DFT results

At the r²SCAN level, LaY12Co6 (space group Im-3) shows a ρ of 5.32 g/cm³.